DFT results

I4/mmm Hf3Te2(001) on P42/mnm TiO2(100) by r2SCAN+rVV10 with HSE06 band edges (remark: this method failed a lab check: a barrier's change between two metals on one substrate) => n-type Schottky barrier height 0.47 eV, p-type Schottky barrier height 2.90 eV
orthorhombic AlGaN2(010) [wurtzite (10-10)] with a cubic MgAg(100) overlayer by r2SCAN+rVV10 with HSE06 band edges (remark: this method failed a lab check: a barrier's change between two metals on one substrate) => n-type Schottky barrier height 1.77 eV, p-type Schottky barrier height 2.62 eV
tungsten disilicide contact to silicon(001), with interfacial Cl by r2SCAN with HSE06 band edges (remark: this method failed its lab check) => n-type Schottky barrier height 0.64 eV, p-type Schottky barrier height 0.47 eV
CoSi2 on Si(111), with segregated In by r2SCAN with HSE06 band edges (remark: this method failed its lab check) => n-type Schottky barrier height 0.60 eV, p-type Schottky barrier height 0.52 eV
ZrGa on ZnTe(001) by r2SCAN with HSE06 band edges (remark: this method failed its lab check) => n-type Schottky barrier height 1.45 eV, p-type Schottky barrier height 0.51 eV
hafnium diboride contact to indium arsenide (001) by r2SCAN with HSE06 band edges (remark: this method failed a lab check: a barrier's change between two contacts on one III–V crystal; this method failed a lab check: a barrier's change between two nitrides or other such compounds on Si or Ge) => n-type Schottky barrier height -0.253 eV, p-type Schottky barrier height 0.502 eV
tetragonal zinc tin arsenide (110) with an orthorhombic scandium monosilicide (010) overlayer by r2SCAN+rVV10 with HSE06 band edges (remark: this method failed a lab check: a barrier's change between two metals on one substrate) => n-type Schottky barrier height 0.159 eV, p-type Schottky barrier height 0.484 eV
CuZn contact to 4H-SiC(000-1) by r2SCAN with HSE06 band edges (remark: this method failed its lab check) => n-type Schottky barrier height 2.84 eV, p-type Schottky barrier height 0.30 eV
barium monosilicide contact to germanium(111) by r2SCAN with HSE06 band edges => n-type Schottky barrier height 0.62 eV, p-type Schottky barrier height 0.04 eV
Fd-3m TiW(110) [bcc (110)] on P42/mnm ZnF2(100) by r2SCAN+rVV10 with HSE06 band edges (remark: this method failed a lab check: a barrier's change between two metals on one substrate) => n-type Schottky barrier height 1.26 eV, p-type Schottky barrier height 4.89 eV
Ta on BAs(110) by r2SCAN with HSE06 band edges (remark: this method failed a lab check: a barrier's change between two contacts on one III–V crystal; this method failed a lab check: a barrier's change between two nitrides or other such compounds on Si or Ge) => n-type Schottky barrier height 1.02 eV, p-type Schottky barrier height 0.74 eV
gold contact to aluminum antimonide (110) by r2SCAN with HSE06 band edges (remark: this method failed a lab check: a barrier's change between two contacts on one III–V crystal; this method failed a lab check: a barrier's change between two nitrides or other such compounds on Si or Ge) => n-type Schottky barrier height 1.04 eV, p-type Schottky barrier height 0.528 eV [experiment: Au on AlSb: Schottky barrier for electrons 1.08 eV (n-type), Schottky barrier for holes 0.55 eV (300 K, vacuum cleaved, photoresponse)]
sodium oxide (110) covered by copper(001) by r2SCAN+rVV10 with HSE06 band edges => n-type Schottky barrier height 0.84 eV
Al0.6Y0.4O0.91N0.39/4H-SiC interface by r2SCAN with hybrid band edges (remark: a learned potential made the glass; this method failed a lab check: barrier for electrons) => conduction-band offset (Al0.6Y0.4O0.91N0.39 minus 4H-SiC) 0.455 eV
trigonal GST(0001) with a cubic iron(110) overlayer by r2SCAN+rVV10 with HSE06 band edges (remark: this method failed a lab check: a barrier's change between two metals on one substrate) => n-type Schottky barrier height -0.09 eV, p-type Schottky barrier height 0.42 eV
trigonal SrMg2As2(0001) with an orthorhombic Y3Ge4(001) overlayer by r2SCAN+rVV10 with HSE06 band edges (remark: this method failed a lab check: a barrier's change between two metals on one substrate) => n-type Schottky barrier height 0.795 eV, p-type Schottky barrier height 1.06 eV